{"formula": "rhombohedral NaIF6", "sg": "R-3, #148", "xc": "SevenNet-0 (machine-learned potential)", "remark": "doubtful: it relaxed to a cell whose proportions differ from the given one's by over 8%", "minimum optical phonon frequency ω_min at the Γ point (imaginary modes negative) [cm-1]": -184.3}
{"formula": "D022 TaAl3", "xc": "PET-OMat-S (machine-learned potential)", "minimum optical phonon frequency ω_min at the Γ point (imaginary modes negative) [cm-1]": 165.9}
{"formula": "trigonal Rb6Te2SeS", "sg": "P3, #143", "xc": "DFT (PBEsol)", "minimum optical phonon frequency ω_min at the Γ point (imaginary modes negative) [cm-1]": 49.75, "average high-frequency dielectric constant": 3.971, "direction-averaged n(0)": 1.993, "birefringence (n_e − n_o)": 0.118}
{"formula": "monoclinic LaYSc2Au4Al4", "sg": "C2/m, #12", "case": "on the lattice of LaYSc2Au4Ga4", "xc": "DFT (PBEsol)", "minimum optical phonon frequency ω_min at the Γ point (imaginary modes negative) [cm-1]": 56.12}
{"formula": "tetragonal BaAl2Se4", "sg": "I4/m, #87", "xc": "DFT (PBEsol)", "minimum optical phonon frequency ω_min at the Γ point (imaginary modes negative) [cm-1]": -53.76}
{"formula": "trigonal AuGaTe2", "sg": "P3m1, #156", "xc": "r²SCAN+rVV10", "minimum optical phonon frequency ω_min at the Γ point (imaginary modes negative) [cm-1]": -36.12}
{"formula": "rhombohedral LiScSn2O6", "sg": "R3, #146", "case": "+2.4% uniaxial strain along [0001]", "xc": "PET-OMat-S (machine-learned potential)", "minimum optical phonon frequency ω_min at the Γ point (imaginary modes negative) [cm-1]": 136.8}
{"formula": "cubic Laves phase NbCr2", "case": "-1.2% uniaxial strain along [110]", "xc": "PET-OMat-S (machine-learned potential)", "minimum optical phonon frequency ω_min at the Γ point (imaginary modes negative) [cm-1]": 188.9}
{"formula": "orthorhombic B4PAsSb2", "sg": "Pmm2, #25", "case": "at 2 GPa", "xc": "PET-MAD-S 1.6 (machine-learned potential)", "minimum optical phonon frequency ω_min at the Γ point (imaginary modes negative) [cm-1]": 113.7}
{"formula": "NbCoGa2", "sg": "P4/mmm", "xc": "HISS", "minimum optical phonon frequency ω_min at the Γ point (imaginary modes negative) [cm-1]": 118.3}
{"formula": "orthorhombic Ta3Mn3Ir3Al2Tl", "sg": "Imm2, #44", "xc": "DFT (r2SCAN)", "minimum optical phonon frequency ω_min at the Γ point (imaginary modes negative) [cm-1]": 92.93}
{"formula": "rhombohedral MgCd3S2Se2", "sg": "R3m, #160", "case": "on the lattice of MgPb3S2Se2", "xc": "DFT (PBEsol)", "minimum optical phonon frequency ω_min at the Γ point (imaginary modes negative) [cm-1]": -60.47}